Simulation summary

r2SCAN meta-GGA gives the (110) surface plane of copper zinc arsenide (CuZnAs) in F-43m, cubic (10.1 Å film) an average nearest-neighbor distance of 2.434 angstrom, a distance between the top and bottom atomic planes of the slab of 8.678 angstrom and a shortest interatomic contact of 2.352 angstrom.
HSE06 hybrid DFT predicts that bismuth chromium aluminum oxide (Bi2CrAlO6) in R3, rhombohedral (on the lattice of Bi2CrGaO6) has an average nearest-neighbor distance of 1.994 angstrom and a mean distance between the aluminum site and the 6 closest atoms of 1.953 angstrom.
HSE06 hybrid DFT gives 2H beta-CCuNS (+1.12% shear strain between [0001] and [11-20]) an average nearest-neighbor distance of 1.476 angstrom, a shortest center-to-vertex distance in the S coordination polyhedron of 1.656 angstrom and a longest center-to-vertex distance in the S coordination polyhedron of 1.656 angstrom.
r2SCAN meta-GGA gives the (100) surface plane of CoPtCu2 intermetallic in I4/mmm, tetragonal (3.6 Å film) an average nearest-neighbor distance of 2.510 angstrom, a distance between the top and bottom atomic planes of the slab of 1.770 angstrom and a shortest interatomic contact of 2.477 angstrom.
r2SCAN+rVV10 gives 3R-MoTe2 in R3m (+3% biaxial strain in the (0001) plane, other dimensions held) an average nearest-neighbor distance of 2.749 angstrom, a shortest center-to-vertex distance in the Mo coordination polyhedron of 2.749 angstrom and a longest center-to-vertex distance in the Mo coordination polyhedron of 2.750 angstrom.
r2SCAN meta-GGA gives Ba2Al7Sn intermetallic in P-4m2, tetragonal (on the lattice of Ba2Ga7Sn) an average nearest-neighbor distance of 2.834 angstrom and a mean distance between the Al site and its first-shell neighbors of 2.705 angstrom.
HSE06 hybrid DFT predicts that the (001) antiferroelectric CNNa surface (19.4 Å film) has an average nearest-neighbor distance of 1.595 angstrom, a distance between the top and bottom atomic planes of the slab of 18.04 angstrom and a shortest interatomic contact of 1.164 angstrom.
HSE06+D3 predicts that tungsten selenide (WSe2) in P-6m2, hexagonal (+3% biaxial strain in the (0001) plane, other dimensions held) has an average nearest-neighbor distance of 2.536 angstrom, a shortest center-to-vertex distance in the W coordination polyhedron of 2.535 angstrom and a longest center-to-vertex distance in the W coordination polyhedron of 2.536 angstrom.
r2SCAN meta-GGA gives ScIn2Al intermetallic in P4/mmm, tetragonal (on the lattice of YIn2Al) an average nearest-neighbor distance of 3.166 angstrom and a mean distance between the scandium site and the 12 closest atoms of 3.182 angstrom.
HSE06 hybrid DFT predicts that the (110) surface of MgO2 in Pa-3 (6.8 Å film) has an average nearest-neighbor distance of 1.640 angstrom, a distance between the top and bottom atomic planes of the slab of 6.312 angstrom and a shortest interatomic contact of 1.454 angstrom.
r2SCAN meta-GGA predicts that beryllium zinc sulfide (Be2Zn3S5) in R3m, rhombohedral (on the lattice of Be2Zn3Se5) has an average nearest-neighbor distance of 2.314 angstrom and a mean distance between the sulfur site and the 4 closest atoms of 2.373 angstrom.
rev-vdW-DF2 gives Hf2S2Se4V in Cm, monoclinic (on the lattice of Hf2TaS2Se4) an average nearest-neighbor distance of 2.540 angstrom and a mean distance between the vanadium site and the 6 closest atoms of 2.491 angstrom.
r2SCAN meta-GGA gives ZnN2 in C2/m an average nearest-neighbor distance of 1.589 angstrom, an a-axis lattice constant of 2.789 angstrom, a length of lattice vector b of 4.830 angstrom, an angle β between the conventional lattice vectors a and c of 90.06 deg and a mean distance between the zinc site and the 10 closest atoms of 2.918 angstrom.
r2SCAN meta-GGA gives SrMgLa2 intermetallic in Pmm2, orthorhombic (on the lattice of CaMgLa2) an average nearest-neighbor distance of 3.402 angstrom and a mean distance between the strontium site and the 12 closest atoms of 3.739 angstrom.
HSE06 hybrid DFT predicts that Rb2SbSeCl5 in I4mm (+1.12% shear strain between [110] and [001]) has an average nearest-neighbor distance of 2.714 angstrom, a shortest center-to-vertex distance in the Cl coordination polyhedron of 2.454 angstrom and a longest center-to-vertex distance in the Cl coordination polyhedron of 2.457 angstrom.
DFT (PBEsol) predicts that the (100) surface plane of UPb2 intermetallic in Cmmm, orthorhombic (6.7 Å film) has an average nearest-neighbor distance of 2.990 angstrom, a distance between the top and bottom atomic planes of the slab of 5.098 angstrom and a shortest interatomic contact of 2.476 angstrom.
r2SCAN meta-GGA predicts that HfScGa4 intermetallic in Pmma, orthorhombic (2 + 2 superlattice) (remark: doubtful) has an average nearest-neighbor distance of 2.602 angstrom, an a-axis lattice constant of 4.233 angstrom, a length of lattice vector b of 3.330 angstrom and a lattice parameter c of 14.65 angstrom.
DFT (PBEsol) predicts that a thin (0001)-oriented layer of Sc3Rh2 intermetallic (about 11 Å thick, with Zr for the outermost Sc) has an average nearest-neighbor distance of 2.679 angstrom, a height difference Δz between the highest and lowest atoms of 9.091 angstrom and a distance from a substituted site to the nearest host atom in the film of 2.602 angstrom.
r2SCAN meta-GGA gives the (001) surface plane of YCu4 intermetallic in I4/mmm, tetragonal (8.9 Å film) an average nearest-neighbor distance of 2.449 angstrom, a distance between the top and bottom atomic planes of the slab of 6.986 angstrom and a shortest interatomic contact of 2.326 angstrom.
HSE06 hybrid DFT predicts that the (001) surface plane of sodium indium oxide (Na5InO4) in Pmmn, orthorhombic (10.9 Å film) has an average nearest-neighbor distance of 2.149 angstrom, a distance between the top and bottom atomic planes of the slab of 9.419 angstrom and a shortest interatomic contact of 2.001 angstrom.
r2SCAN meta-GGA predicts that FeCo2Pb in Fm-3m (on the lattice of FeCo2Ga) has an average nearest-neighbor distance of 2.456 angstrom and a mean distance between the lead site and the 8 closest atoms of 2.456 angstrom.
r2SCAN meta-GGA gives the (110) surface of HfTi4C5 in C2/m (8.8 Å film) an average nearest-neighbor distance of 2.048 angstrom, a distance between the top and bottom atomic planes of the slab of 7.985 angstrom and a shortest interatomic contact of 1.882 angstrom.